{"compound": "SbVSe4", "space_group": "P-6m2", "method": "DFT-LDA", "remark": "another spin order may be lower", "net magnetic moment [μB per formula unit]": 0.85}
{"compound": "MnCl2", "space_group": "Pnnm", "method": "HSE06 hybrid DFT", "magnetic moment per formula unit [μB]": 0.00}
{"compound": "HfTi2Ga2", "space_group": "P4/mbm", "method": "r2SCAN meta-GGA", "magnetic moment [μB per formula unit]": 0.00}
{"compound": "Ba2Sc2O5", "space_group": "Pbam", "method": "r2SCAN meta-GGA", "net magnetisation [μB per formula unit]": 0.00}
{"compound": "Sr2Se7O16", "space_group": "P1", "method": "r2SCAN meta-GGA", "net magnetic moment [μB per formula unit]": 0.00}
{"compound": "Pt3Bi4Te2", "space_group": "P31m", "method": "r²SCAN+rVV10", "magnetic moment [μB/formula unit]": 0.00}
{"compound": "Fe2O3", "space_group": "R-3c", "method": "r2SCAN meta-GGA", "remark": "other calculations of this phase find no net moment", "net magnetic moment [μB per formula unit]": 6.62}
{"compound": "NaSbSe2", "space_group": "P41212", "method": "r²SCAN+rVV10", "net magnetisation [μB per formula unit]": 0.00}
{"compound": "chalcopyrite CdGeAs2", "method": "HSE06+D3", "net magnetisation [μB per formula unit]": 0.00}
{"compound": "K2ZnCoH6", "space_group": "P-3m1", "method": "DFT-LDA", "total magnetic moment [μB per formula unit]": 0.00}
{"compound": "CoHfCl6", "space_group": "P-31c", "method": "r²SCAN+U+rVV10", "total magnetic moment per formula unit [μB]": 0.00}
{"compound": "MgZr7Ta8C16", "space_group": "P-1", "method": "r2SCAN meta-GGA", "magnetic moment [μB/formula unit]": 0.00}
{"compound": "MgRuO3", "space_group": "Pnma", "method": "DFT (PBE)", "total magnetic moment [μB per formula unit]": 0.12}
{"compound": "Fe10CoPt", "space_group": "P-1", "method": "MS-B86bl", "remark": "another spin order may be lower", "magnetic moment [μB/formula unit]": 28.98}
{"compound": "UCu4Ag", "space_group": "F-43m", "method": "r2SCAN meta-GGA", "magnetic moment per formula unit [μB]": 0.00}
{"compound": "K2MgCrF6", "space_group": "P4/mmm", "method": "r²SCAN+U", "net magnetic moment [μB per formula unit]": 0.00}